DFT results

4H-ZnS (P63mc) by DFT-r2SCAN -> lattice thermal conductivity along a at 300 K by the Boltzmann equation in r2SCAN 31.36 W/(m K), lattice thermal conductivity along b at 300 K by the Boltzmann equation in r2SCAN 31.36 W/(m K), lattice thermal conductivity along c at 300 K by the Boltzmann equation in r2SCAN 29.92 W/(m K), free path beyond which half of the heat is carried at 300 K by the Boltzmann equation in r2SCAN 331.5 nm, mean lattice thermal conductivity with one isotope of each element at 300 K by the Boltzmann equation in r2SCAN 33.49 W/(m K), share of the heat-carrying phonons' scattering that is by four-phonon collisions at 300 K by the Boltzmann equation in r2SCAN 18.0 % [experiment: ZnS (cubic, F-43m): thermal conductivity = 0.27 W/(cm K) (300 K); ZnS (wurtzite, P63mc): thermal conductivity = 27 W/(m K) (in the basal plane)]
monoclinic BeAl$_2$SiO$_6$ (P2$_1$/c) by DFT-r2SCAN -> lattice thermal conductivity along a at 300 K by the Boltzmann equation in r2SCAN 22.53 W/(m K), lattice thermal conductivity along b at 300 K by the Boltzmann equation in r2SCAN 24.16 W/(m K), lattice thermal conductivity along c at 300 K by the Boltzmann equation in r2SCAN 31.45 W/(m K), free path beyond which half of the heat is carried at 300 K by the Boltzmann equation in r2SCAN 81.4 nm, mean lattice thermal conductivity with one isotope of each element at 300 K by the Boltzmann equation in r2SCAN 26.50 W/(m K), share of the heat-carrying phonons' scattering that is by four-phonon collisions at 300 K by the Boltzmann equation in r2SCAN 2.7 %
trigonal SrMg$_2$N$_2$ (P-3m1) by DFT-r2SCAN -> lattice thermal conductivity along a at 300 K by the Boltzmann equation in r2SCAN 12.08 W/(m K), lattice thermal conductivity along b at 300 K by the Boltzmann equation in r2SCAN 12.08 W/(m K), lattice thermal conductivity along c at 300 K by the Boltzmann equation in r2SCAN 7.98 W/(m K), free path beyond which half of the heat is carried at 300 K by the Boltzmann equation in r2SCAN 46.1 nm, mean lattice thermal conductivity with one isotope of each element at 300 K by the Boltzmann equation in r2SCAN 10.89 W/(m K), share of the heat-carrying phonons' scattering that is by four-phonon collisions at 300 K by the Boltzmann equation in r2SCAN 6.4 %
orthorhombic AlSiP (Pmn2$_1$) by r²SCAN+rVV10 -> lattice thermal conductivity along a at 300 K by the Boltzmann equation in r2SCAN 86.64 W/(m K), lattice thermal conductivity along b at 300 K by the Boltzmann equation in r2SCAN 75.77 W/(m K), lattice thermal conductivity along c at 300 K by the Boltzmann equation in r2SCAN 80.57 W/(m K), free path beyond which half of the heat is carried at 300 K by the Boltzmann equation in r2SCAN 276.5 nm, mean lattice thermal conductivity with one isotope of each element at 300 K by the Boltzmann equation in r2SCAN 82.28 W/(m K), share of the heat-carrying phonons' scattering that is by four-phonon collisions at 300 K by the Boltzmann equation in r2SCAN 7.2 %
HgInAsSe (R3m) by r²SCAN+rVV10 (remark: without scattering by electrons) -> lattice thermal conductivity along a at 300 K by the Boltzmann equation in r2SCAN 1.74 W/(m K), lattice thermal conductivity along b at 300 K by the Boltzmann equation in r2SCAN 1.74 W/(m K), lattice thermal conductivity along c at 300 K by the Boltzmann equation in r2SCAN 0.98 W/(m K), mean lattice thermal conductivity with one isotope of each element at 300 K by the Boltzmann equation in r2SCAN 1.49 W/(m K), lattice thermal conductivity in its best direction at 300 K by the Boltzmann equation in r2SCAN 1.74 W/(m K)